Calculated properties

According to r2SCAN, ordered Al₀.₄In₀.₆N (No. 44) has a lowest optical phonon at the zone centre (negative if imaginary) of 88.52 cm⁻¹, a mean linear thermal expansion coefficient at 300 K of 3.365 10⁻⁶/K, a mean Grüneisen parameter at 300 K of 0.754, a heat capacity at constant pressure at 300 K of 35.64 J/(mol K) and an entropy at 298.15 K of 34.98 J/(mol K).
At the PBEsol level, AgCo2Al3 (P4/mmm) shows a lowest optical phonon at the zone centre (negative if imaginary) of 76.89 cm⁻¹, a mean linear thermal expansion coefficient at 300 K of 11.55 10⁻⁶/K, a mean Grüneisen parameter at 300 K of 1.755, a heat capacity at constant pressure at 300 K of 137.58 J/(mol K) and an entropy at 298.15 K of 157.98 J/(mol K).